First-principles data

PBEsol predicts that EuScO3 (space group Pnma, orthorhombic) has an energy to promote an f electron to empty band states (Hubbard-I limit) of 8.5 eV.